Computed values

ordered In0.5Al0.5Cl3 (space group C2); vdW-DF2; enthalpy of formation: -1.5 eV atom⁻¹
BiInY6O2 (space group Fm-3m); TPSS; enthalpy of formation: -1.5 eV atom⁻¹